compound & symmetry & method & remark & result \\
\hline
SnPbRbCsCl$_{6}$ & P2/m, No. 10 & DFT-PBEsol & - & unit-cell volume (10 atoms) 331.2 Å³; volume per atom 33.12 Å³ \\
PdLuGe & P6$_{3}$mc, No. 186 & DFT-PBE & - & unit-cell volume 115.5 Å³; number of formula units Z 2 \\
FeMn$_{3}$Hf$_{2}$ & R$\bar{3}$m, No. 166 & DFT-r2SCAN & - & unit-cell volume (hexagonal axes) 258.0 Å³; number of formula units Z 3 \\
Pb$_{2}$KCsBr$_{6}$ & Amm2, No. 38 & r²SCAN+D3(BJ) & - & unit-cell volume 713.2 Å³; number of formula units Z 2 \\
Ga$_{2}$CuIr$_{4}$Fe & P4/mmm, No. 123 & DFT-r2SCAN & - & unit-cell volume 107.8 Å³; number of atoms in the cell 8 \\
WNb$_{3}$S$_{8}$ & R3m, No. 160 & rVV10 & - & unit-cell volume (hexagonal axes, Z = 3) 704.9 Å³ \\
SnPb$_{2}$Cl$_{6}$ & R$\bar{3}$m, No. 166 & rVV10 & - & unit-cell volume (hexagonal axes) 819.0 Å³; number of formula units Z 3 \\
BiF5 & I4/m & PBE+D3(BJ) & doubtful & unit-cell volume 193.1 Å³; number of formula units Z 2 \\